| crystal | space group | method | ΔH_f [eV/atom] |
|---|---|---|---|
| Ni₅Pt₇ | Pmmm, no. 47 | r2SCAN meta-GGA | -0.05 |